We ran AM05 on Hf3Nb3Pt2 [Pmm2] and found that its electronic DOS in a window of about ±0.2 eV centered on the Fermi energy is 0.668 states/eV per atom.
When TiTa4Mo [C2/m] is calculated with AM05, the electronic DOS in a window of about ±0.2 eV centered on the Fermi energy is 1.330 states/eV per atom.
When Ba3Cd4Ge2 [C2/m] is calculated with PBEsol, the electronic DOS in a window of about ±0.2 eV centered on the Fermi energy is 0.502 states/eV per atom.
When Rh5Ni [P4/mmm] is calculated with PBEsol, the electronic DOS in a window of about ±0.2 eV centered on the Fermi energy is 1.452 states/eV per atom.
When Sr2CaAl3 [P4/mmm] is calculated with LDA, the electronic DOS in a window of about ±0.2 eV centered on the Fermi energy is 0.618 states/eV per atom.
When Ir3Pd5 [P4/mmm] is calculated with r2SCAN, the electronic DOS in a window of about ±0.2 eV centered on the Fermi energy is 1.524 states/eV per atom.
We ran PBEsol on Pt2NiAl3 [P-4m2] (at 16 GPa) and found that its electronic DOS in a window of about ±0.2 eV centered on the Fermi energy is 0.460 states/eV per atom.
We ran optPBE-vdW on Ba4CuZn [P4/mmm] and found that its electronic DOS in a window of about ±0.2 eV centered on the Fermi energy is 1.186 states/eV per atom.
We ran r²SCAN+SOC on Y2Ir2Cu [Immm] (under uniaxial strain of -3% in the [010] direction) and found that its electronic DOS in a window of about ±0.2 eV centered on the Fermi energy is 0.651 states/eV per atom, its ΔE vs. the undeformed cell is 7.231 meV/atom and its uniaxial stress (tension positive) is -3.993 GPa.
We ran PBEsol on LaNiGe [P63/mmc] and found that its electronic DOS in a window of about ±0.2 eV centered on the Fermi energy is 1.065 states/eV per atom.
When BaScAl2O6 [R-3] is calculated with PBEsol, the electronic DOS in a window of about ±0.2 eV centered on the Fermi energy is 0.898 states/eV per atom.
We ran r2SCAN on V2Fe [P-3m1] (on the lattice of V2Ru) and found that its electronic DOS in a window of about ±0.2 eV centered on the Fermi energy is 0.501 states/eV per atom.